Formula & Symmetry & System & Method & Remark & Result \\
\hline
monoclinic potassium tetrabromozincate & P2$_{1}$ & conduction-band electrons & r2SCAN + spin-orbit coupling & - & Seebeck coefficient α for a doping density of 1e+18/cm³ at 600 K -468 μV K⁻¹; Seebeck coefficient α for a doping density of 1e+19/cm³ at 600 K -273 μV K⁻¹; Seebeck coefficient α for a doping density of 1e+20/cm³ at 600 K -107 μV K⁻¹ \\
monoclinic magnesium metavanadate & C2/c & conduction-band electrons & r2SCAN + spin-orbit coupling & The electrons are so heavy that they may hop rather than move in bands, which the calculation assumes & Seebeck coefficient α for a doping density of 1e+18/cm³ at 600 K -830 μV K⁻¹; Seebeck coefficient α for a doping density of 1e+19/cm³ at 600 K -632 μV K⁻¹; Seebeck coefficient α for a doping density of 1e+20/cm³ at 600 K -433 μV K⁻¹; Seebeck coefficient α for a doping density of 1e+21/cm³ at 600 K -235 μV K⁻¹ \\
rock-salt LuBi & Fm-3m & electrons & HSE06 + spin-orbit coupling & - & Seebeck coefficient α for a doping density of 1e+18/cm³ at 600 K -14 μV K⁻¹; Seebeck coefficient α for a doping density of 1e+19/cm³ at 600 K -14 μV K⁻¹; Seebeck coefficient α for a doping density of 1e+20/cm³ at 600 K -14 μV K⁻¹; Seebeck coefficient α for a doping density of 1e+21/cm³ at 600 K -15 μV K⁻¹ \\
LaAgSnTe3 & P21/m & holes & r2SCAN + spin-orbit coupling & The undoped crystal's own electrons and holes change the coefficient by 10 μV/K or more up to 10¹⁸ per cm³ at 900 K, and the second set's often at heavier doping and lower temperature too. Those values hang on the gap, and on giving electrons and holes the same relaxation time. r2SCAN usually makes a gap too narrow. HSE06 gives these bands a gap of 1.11 eV & Seebeck coefficient α for a doping density of 1e+18/cm³ at 600 K 487 μV K⁻¹; Seebeck coefficient α for a doping density of 1e+19/cm³ at 600 K 292 μV K⁻¹; Seebeck coefficient α for a doping density of 1e+20/cm³ at 600 K 128 μV K⁻¹ \\
Au3SbS3 & R3c & holes & r2SCAN + spin-orbit coupling & - & Seebeck coefficient α for a doping density of 1e+18/cm³ at 600 K 603 μV K⁻¹; Seebeck coefficient α for a doping density of 1e+19/cm³ at 600 K 407 μV K⁻¹; Seebeck coefficient α for a doping density of 1e+20/cm³ at 600 K 228 μV K⁻¹; Seebeck coefficient α for a doping density of 1e+21/cm³ at 600 K 112 μV K⁻¹ \\
chromatite (calcium chromate) & - & valence-band holes & r2SCAN + spin-orbit coupling & - & Seebeck coefficient α for a doping density of 1e+18/cm³ at 600 K 836 μV K⁻¹; Seebeck coefficient α for a doping density of 1e+19/cm³ at 600 K 638 μV K⁻¹; Seebeck coefficient α for a doping density of 1e+20/cm³ at 600 K 441 μV K⁻¹; Seebeck coefficient α for a doping density of 1e+21/cm³ at 600 K 251 μV K⁻¹ \\
hexagonal diamond Si & P63/mmc & electrons & r2SCAN + spin-orbit coupling & The undoped crystal's own electrons and holes change the coefficient by 10 μV/K or more up to 10¹⁸ per cm³ at 600 K and up to 10¹⁹ at 900 K, and the second set's often at heavier doping and lower temperature too. Those values hang on the gap, and on giving electrons and holes the same relaxation time. r2SCAN usually makes a gap too narrow. HSE06 gives these bands a gap of 0.95 eV & Seebeck coefficient α for a doping density of 1e+18/cm³ at 600 K -583 μV K⁻¹; Seebeck coefficient α for a doping density of 1e+19/cm³ at 600 K -411 μV K⁻¹; Seebeck coefficient α for a doping density of 1e+20/cm³ at 600 K -225 μV K⁻¹; Seebeck coefficient α for a doping density of 1e+21/cm³ at 600 K -97 μV K⁻¹ \\
monoclinic yttrium tantalate & P2$_{1}$/c & conduction-band electrons & r2SCAN + spin-orbit coupling & - & Seebeck coefficient α for a doping density of 1e+18/cm³ at 600 K -621 μV K⁻¹; Seebeck coefficient α for a doping density of 1e+19/cm³ at 600 K -423 μV K⁻¹; Seebeck coefficient α for a doping density of 1e+20/cm³ at 600 K -229 μV K⁻¹; Seebeck coefficient α for a doping density of 1e+21/cm³ at 600 K -59 μV K⁻¹ \\
GaTe & R-3m & electrons & HSE06 + spin-orbit coupling & - & Seebeck coefficient α for a doping density of 1e+18/cm³ at 600 K -508 μV K⁻¹; Seebeck coefficient α for a doping density of 1e+19/cm³ at 600 K -313 μV K⁻¹; Seebeck coefficient α for a doping density of 1e+20/cm³ at 600 K -136 μV K⁻¹ \\
PrTeCl & P4/nmm & electrons & r2SCAN + spin-orbit coupling & The undoped crystal's own electrons and holes change the coefficient by 10 μV/K or more up to 10¹⁸ per cm³ at 600 K and up to 10¹⁹ at 900 K, and the second set's often at heavier doping and lower temperature too. Those values hang on the gap, and on giving electrons and holes the same relaxation time. r2SCAN usually makes a gap too narrow. In the DFT code and without spin-orbit coupling, HSE06 gives these bands a gap of 1.01 eV & Seebeck coefficient α for a doping density of 1e+18/cm³ at 600 K -384 μV K⁻¹; Seebeck coefficient α for a doping density of 1e+19/cm³ at 600 K -276 μV K⁻¹; Seebeck coefficient α for a doping density of 1e+20/cm³ at 600 K -108 μV K⁻¹ \\
orthorhombic TlAlSiO$_{4}$ & Pnma & conduction-band electrons & HSE06 + spin-orbit coupling & - & Seebeck coefficient α for a doping density of 1e+18/cm³ at 600 K -507 μV K⁻¹; Seebeck coefficient α for a doping density of 1e+19/cm³ at 600 K -311 μV K⁻¹; Seebeck coefficient α for a doping density of 1e+20/cm³ at 600 K -134 μV K⁻¹ \\
monoclinic Ca$_{2}$VO$_{3}$(AsO$_{4}$) & Cm & valence-band holes & r2SCAN + spin-orbit coupling & - & Seebeck coefficient α for a doping density of 1e+18/cm³ at 600 K 800 μV K⁻¹; Seebeck coefficient α for a doping density of 1e+19/cm³ at 600 K 601 μV K⁻¹; Seebeck coefficient α for a doping density of 1e+20/cm³ at 600 K 404 μV K⁻¹; Seebeck coefficient α for a doping density of 1e+21/cm³ at 600 K 217 μV K⁻¹ \\
BaAgTeF & P4/nmm & electrons & r2SCAN + spin-orbit coupling & - & Seebeck coefficient α for a doping density of 1e+18/cm³ at 600 K -453 μV K⁻¹; Seebeck coefficient α for a doping density of 1e+19/cm³ at 600 K -262 μV K⁻¹; Seebeck coefficient α for a doping density of 1e+20/cm³ at 600 K -124 μV K⁻¹; Seebeck coefficient α for a doping density of 1e+21/cm³ at 600 K -78 μV K⁻¹ \\
monoclinic GaV$_{3}$O$_{9}$ & C2/c & conduction-band electrons & r2SCAN + spin-orbit coupling & - & Seebeck coefficient α for a doping density of 1e+18/cm³ at 600 K -747 μV K⁻¹; Seebeck coefficient α for a doping density of 1e+19/cm³ at 600 K -549 μV K⁻¹; Seebeck coefficient α for a doping density of 1e+20/cm³ at 600 K -351 μV K⁻¹; Seebeck coefficient α for a doping density of 1e+21/cm³ at 600 K -154 μV K⁻¹ \\
Th3N4 & R-3m & holes & HSE06 + spin-orbit coupling & - & Seebeck coefficient α for a doping density of 1e+18/cm³ at 600 K 686 μV K⁻¹; Seebeck coefficient α for a doping density of 1e+19/cm³ at 600 K 488 μV K⁻¹; Seebeck coefficient α for a doping density of 1e+20/cm³ at 600 K 290 μV K⁻¹; Seebeck coefficient α for a doping density of 1e+21/cm³ at 600 K 99 μV K⁻¹ \\
β-Ga2Se3 & Cc & holes & r2SCAN + spin-orbit coupling & - & Seebeck coefficient α for a doping density of 1e+18/cm³ at 600 K 630 μV K⁻¹; Seebeck coefficient α for a doping density of 1e+19/cm³ at 600 K 433 μV K⁻¹; Seebeck coefficient α for a doping density of 1e+20/cm³ at 600 K 246 μV K⁻¹; Seebeck coefficient α for a doping density of 1e+21/cm³ at 600 K 96 μV K⁻¹ \\
tetragonal La$_{2}$HfN$_{2}$Se$_{2}$ & I4/mmm & valence-band holes & HSE06 + spin-orbit coupling & - & Seebeck coefficient α for a doping density of 1e+18/cm³ at 600 K 507 μV K⁻¹; Seebeck coefficient α for a doping density of 1e+19/cm³ at 600 K 314 μV K⁻¹; Seebeck coefficient α for a doping density of 1e+20/cm³ at 600 K 154 μV K⁻¹; Seebeck coefficient α for a doping density of 1e+21/cm³ at 600 K 49 μV K⁻¹ \\
NaZnF3 & Pnma & electrons & r2SCAN + spin-orbit coupling & - & Seebeck coefficient α for a doping density of 1e+18/cm³ at 600 K -494 μV K⁻¹; Seebeck coefficient α for a doping density of 1e+19/cm³ at 600 K -298 μV K⁻¹; Seebeck coefficient α for a doping density of 1e+20/cm³ at 600 K -124 μV K⁻¹ \\
Ag4Bi2O5 & Pnna & electrons & r2SCAN + spin-orbit coupling & - & Seebeck coefficient α for a doping density of 1e+18/cm³ at 600 K -676 μV K⁻¹; Seebeck coefficient α for a doping density of 1e+19/cm³ at 600 K -478 μV K⁻¹; Seebeck coefficient α for a doping density of 1e+20/cm³ at 600 K -280 μV K⁻¹; Seebeck coefficient α for a doping density of 1e+21/cm³ at 600 K -90 μV K⁻¹ \\
orthorhombic BiN$_{2}$F$_{5}$ & Immm & conduction-band electrons & r2SCAN + spin-orbit coupling & - & Seebeck coefficient α for a doping density of 1e+18/cm³ at 600 K -662 μV K⁻¹; Seebeck coefficient α for a doping density of 1e+19/cm³ at 600 K -464 μV K⁻¹; Seebeck coefficient α for a doping density of 1e+20/cm³ at 600 K -270 μV K⁻¹; Seebeck coefficient α for a doping density of 1e+21/cm³ at 600 K -110 μV K⁻¹ \\
CdSb-type zinc monoantimonide & - & valence-band holes & HSE06 + spin-orbit coupling & - & Seebeck coefficient α for a doping density of 1e+18/cm³ at 600 K 434 μV K⁻¹; Seebeck coefficient α for a doping density of 1e+19/cm³ at 600 K 265 μV K⁻¹; Seebeck coefficient α for a doping density of 1e+20/cm³ at 600 K 105 μV K⁻¹ \\
chalcopyrite MgGeSb$_{2}$ & - & conduction-band electrons & HSE06 + spin-orbit coupling & - & Seebeck coefficient α for a doping density of 1e+18/cm³ at 600 K -585 μV K⁻¹; Seebeck coefficient α for a doping density of 1e+19/cm³ at 600 K -392 μV K⁻¹; Seebeck coefficient α for a doping density of 1e+20/cm³ at 600 K -222 μV K⁻¹; Seebeck coefficient α for a doping density of 1e+21/cm³ at 600 K -86 μV K⁻¹ \\
triclinic RbSb$_{2}$Se$_{4}$ & P-1 & valence-band holes & r2SCAN + spin-orbit coupling & The undoped crystal's own electrons and holes change the coefficient by 10 μV/K or more up to 10¹⁸ per cm³ at 900 K, and the second set's often at heavier doping and lower temperature too. Those values hang on the gap, and on giving electrons and holes the same relaxation time. r2SCAN usually makes a gap too narrow. HSE06 gives these bands a gap of 1.56 eV & Seebeck coefficient α for a doping density of 1e+18/cm³ at 600 K 618 μV K⁻¹; Seebeck coefficient α for a doping density of 1e+19/cm³ at 600 K 420 μV K⁻¹; Seebeck coefficient α for a doping density of 1e+20/cm³ at 600 K 226 μV K⁻¹; Seebeck coefficient α for a doping density of 1e+21/cm³ at 600 K 70 μV K⁻¹ \\
layered perovskite NaYTiO$_{4}$ & Pbcm & conduction-band electrons & HSE06 + spin-orbit coupling & - & Seebeck coefficient α for a doping density of 1e+18/cm³ at 600 K -627 μV K⁻¹; Seebeck coefficient α for a doping density of 1e+19/cm³ at 600 K -428 μV K⁻¹; Seebeck coefficient α for a doping density of 1e+20/cm³ at 600 K -231 μV K⁻¹; Seebeck coefficient α for a doping density of 1e+21/cm³ at 600 K -56 μV K⁻¹ \\
CuIn3P2Te2 & P-4m2 & electrons & HSE06 + spin-orbit coupling & - & Seebeck coefficient α for a doping density of 1e+18/cm³ at 600 K -272 μV K⁻¹; Seebeck coefficient α for a doping density of 1e+19/cm³ at 600 K -115 μV K⁻¹; Seebeck coefficient α for a doping density of 1e+20/cm³ at 600 K -80 μV K⁻¹ \\
tetragonal Cd$_{4}$BeSe$_{5}$ & I-4 & conduction-band electrons & HSE06 + spin-orbit coupling & - & Seebeck coefficient α for a doping density of 1e+18/cm³ at 600 K -332 μV K⁻¹; Seebeck coefficient α for a doping density of 1e+19/cm³ at 600 K -153 μV K⁻¹; Seebeck coefficient α for a doping density of 1e+20/cm³ at 600 K -46 μV K⁻¹ \\
orthorhombic BaSn$_{2}$IF$_{5}$ & Pmma & conduction-band electrons & HSE06 + spin-orbit coupling & - & Seebeck coefficient α for a doping density of 1e+18/cm³ at 600 K -528 μV K⁻¹; Seebeck coefficient α for a doping density of 1e+19/cm³ at 600 K -334 μV K⁻¹; Seebeck coefficient α for a doping density of 1e+20/cm³ at 600 K -174 μV K⁻¹; Seebeck coefficient α for a doping density of 1e+21/cm³ at 600 K -100 μV K⁻¹ \\
rhombohedral iridium trifluoride & R-3c & conduction-band electrons & HSE06 + spin-orbit coupling & - & Seebeck coefficient α for a doping density of 1e+18/cm³ at 600 K -836 μV K⁻¹; Seebeck coefficient α for a doping density of 1e+19/cm³ at 600 K -638 μV K⁻¹; Seebeck coefficient α for a doping density of 1e+20/cm³ at 600 K -440 μV K⁻¹; Seebeck coefficient α for a doping density of 1e+21/cm³ at 600 K -244 μV K⁻¹ \\
hexagonal titanium(II) sulfide & P-6m2 & valence-band holes & r2SCAN + spin-orbit coupling & The undoped crystal's own electrons and holes change the coefficient by 10 μV/K or more up to 10²⁰ per cm³ at 300 K, up to 10²¹ at 600 K and up to 10²¹ at 900 K, and the second set's often at heavier doping and lower temperature too. Those values hang on the overlap, and on giving electrons and holes the same relaxation time. r2SCAN can close a real gap. HSE06 gives these bands no gap & Seebeck coefficient α for a doping density of 1e+18/cm³ at 600 K 28 μV K⁻¹; Seebeck coefficient α for a doping density of 1e+19/cm³ at 600 K 28 μV K⁻¹; Seebeck coefficient α for a doping density of 1e+20/cm³ at 600 K 32 μV K⁻¹; Seebeck coefficient α for a doping density of 1e+21/cm³ at 600 K 54 μV K⁻¹ \\
tetragonal ordered CaGe$_{0.5}$Si$_{0.5}$N$_{2}$ & I-4 & valence-band holes & r2SCAN + spin-orbit coupling & - & Seebeck coefficient α for a doping density of 1e+18/cm³ at 600 K 816 μV K⁻¹; Seebeck coefficient α for a doping density of 1e+19/cm³ at 600 K 618 μV K⁻¹; Seebeck coefficient α for a doping density of 1e+20/cm³ at 600 K 420 μV K⁻¹; Seebeck coefficient α for a doping density of 1e+21/cm³ at 600 K 228 μV K⁻¹ \\
orthorhombic AACH & Pnma & conduction-band electrons & r2SCAN + spin-orbit coupling & - & Seebeck coefficient α for a doping density of 1e+18/cm³ at 600 K -533 μV K⁻¹; Seebeck coefficient α for a doping density of 1e+19/cm³ at 600 K -337 μV K⁻¹; Seebeck coefficient α for a doping density of 1e+20/cm³ at 600 K -161 μV K⁻¹; Seebeck coefficient α for a doping density of 1e+21/cm³ at 600 K -63 μV K⁻¹ \\
tetragonal ordered Mg$_{0.2}$Cd$_{0.8}$O & I4/m & conduction-band electrons & r2SCAN + spin-orbit coupling & The undoped crystal's own electrons and holes change the coefficient by 10 μV/K or more up to 10¹⁸ per cm³ at 600 K and up to 10¹⁹ at 900 K, and the second set's often at heavier doping and lower temperature too. Those values hang on the gap, and on giving electrons and holes the same relaxation time. r2SCAN usually makes a gap too narrow. HSE06 gives these bands a gap of 1.33 eV & Seebeck coefficient α for a doping density of 1e+18/cm³ at 600 K -327 μV K⁻¹; Seebeck coefficient α for a doping density of 1e+19/cm³ at 600 K -182 μV K⁻¹; Seebeck coefficient α for a doping density of 1e+20/cm³ at 600 K -57 μV K⁻¹ \\